First-principles data

- rhombohedral ZnSnAsP (space group R3m, No. 160): r2SCAN rate of change of the band gap with pressure 49.1 meV/GPa, computed slope of E_g versus the natural logarithm of volume -3.03 eV, computed slope of the minimum direct gap vs. ln(V/V_0) -3.03 eV, K 61.8 GPa
- orthorhombic LaY3V4O16 (space group C222, No. 21): r2SCAN rate of change of the band gap with pressure 7.3 meV/GPa, computed slope of E_g versus the natural logarithm of volume -0.95 eV, K 130 GPa